First-principles data

| formula | symmetry | theory | result |
|---|---|---|---|
| chalcopyrite CuBSe2 | - | r2SCAN | one-dimensional root-mean-square displacement of boron at 0 K 5.9 pm; one-dimensional root-mean-square displacement of boron at 300 K 8.1 pm; one-dimensional root-mean-square displacement of copper at 0 K 4.8 pm; one-dimensional root-mean-square displacement of copper at 300 K 10.3 pm; one-dimensional root-mean-square displacement of selenium at 0 K 3.7 pm; one-dimensional root-mean-square displacement of selenium at 300 K 7.4 pm |
| BiMg2InO6 | R3 | r2SCAN | one-dimensional root-mean-square displacement of oxygen at 0 K 5.3 pm; one-dimensional root-mean-square displacement of oxygen at 300 K 7.3 pm; one-dimensional root-mean-square displacement of magnesium at 0 K 4.9 pm; one-dimensional root-mean-square displacement of magnesium at 300 K 7.2 pm; one-dimensional root-mean-square displacement of indium at 0 K 3.2 pm; one-dimensional root-mean-square displacement of indium at 300 K 6.3 pm |
| Mg3MoN4 | Pmn21 | r2SCAN | one-dimensional root-mean-square displacement of nitrogen at 0 K 5.3 pm; one-dimensional root-mean-square displacement of nitrogen at 300 K 7.3 pm; one-dimensional root-mean-square displacement of magnesium at 0 K 5.1 pm; one-dimensional root-mean-square displacement of magnesium at 300 K 7.6 pm; one-dimensional root-mean-square displacement of molybdenum at 0 K 3.0 pm; one-dimensional root-mean-square displacement of molybdenum at 300 K 5.5 pm |
| Zr2TiO6 | P42/mnm | r2SCAN | one-dimensional root-mean-square displacement of oxygen at 0 K 5.5 pm; one-dimensional root-mean-square displacement of oxygen at 300 K 7.6 pm; one-dimensional root-mean-square displacement of titanium at 0 K 4.1 pm; one-dimensional root-mean-square displacement of titanium at 300 K 7.1 pm; one-dimensional root-mean-square displacement of zirconium at 0 K 3.5 pm; one-dimensional root-mean-square displacement of zirconium at 300 K 6.9 pm |
| AuGeAs | C2 | r2SCAN | one-dimensional root-mean-square displacement of germanium at 0 K 4.0 pm; one-dimensional root-mean-square displacement of germanium at 300 K 8.7 pm; one-dimensional root-mean-square displacement of arsenic at 0 K 3.9 pm; one-dimensional root-mean-square displacement of arsenic at 300 K 8.4 pm; one-dimensional root-mean-square displacement of gold at 0 K 3.3 pm; one-dimensional root-mean-square displacement of gold at 300 K 8.5 pm |
| chalcopyrite BeSnP2 | - | r2SCAN | one-dimensional root-mean-square displacement of beryllium at 0 K 6.7 pm; one-dimensional root-mean-square displacement of beryllium at 300 K 9.0 pm; one-dimensional root-mean-square displacement of phosphorus at 0 K 4.7 pm; one-dimensional root-mean-square displacement of phosphorus at 300 K 7.8 pm; one-dimensional root-mean-square displacement of tin at 0 K 3.6 pm; one-dimensional root-mean-square displacement of tin at 300 K 7.9 pm |